DFT results

1. Cs$_{2}$Cu$_{3}$HfF$_{12}$ [R$\bar{3}$m]: r2SCAN meta-GGA minimum Cu–F interatomic distance 1.89 Å, minimum Hf–F interatomic distance 2.00 Å, minimum Cs–F interatomic distance 3.13 Å
2. SrSeO4 [P21/c]: r2SCAN meta-GGA ΔH$_{f}$ -1.86 eV per atom; vs expt.: formation enthalpy = -1143 kJ/mol (298 K)
3. CaGaO$_{2}$Br [C2/m]: r2SCAN meta-GGA zz component of the Ca electric-field-gradient tensor in its principal axis system -2.10 ×10²¹ V/m², Ca-site field-gradient asymmetry parameter 0.73, magnitude of C$_{Q}$(Ca) 2.07 MHz, highest ν$_{NQR}$(Ca) 0.419 MHz, zz component of the Ga electric-field-gradient tensor in its principal axis system -6.99 ×10²¹ V/m², Ga-site field-gradient asymmetry parameter 0.31
4. NbSi$_{2}$C$_{3}$ [I$\bar{4}$m2]: AM05 DOS near E$_{F}$ (about ±0.2 eV) 0.441 states/eV per atom
5. Cu$_{6}$MgAl [P$\bar{6}$m2]: DFT (PBEsol) wavenumber of the lowest-lying optical phonon at the Brillouin zone centre (negative if imaginary) 106.2 cm-1, phonon-limited basal-plane resistivity at 300 K 6.012 μΩ-cm, phonon-limited resistivity along the c axis at 300 K 3.787 μΩ-cm, electron-phonon coupling constant λ 0.235, electron mean free path λ (300 K) 20.04 nm
6. TiP$_{2}$Se$_{6}$ [R3]: r2SCAN+rVV10 energy separation between the two highest valence bands 0.30 eV
7. C$_{2}$H$_{18}$ZnN$_{2}$O$_{12}$S$_{2}$ [P$\bar{1}$], at 1 GPa: r2SCAN+rVV10+SOC atomic volume 8.0 Å^3/atom
8. hexagonal WS$_{2}$(0001) deposited on orthorhombic SrSi$_{6}$N$_{8}$(010): r2SCAN+rVV10 separation work 0.30 J m-2, minimum interfacial distance 3.13 Å, interface dipole (ID) 0.01 eV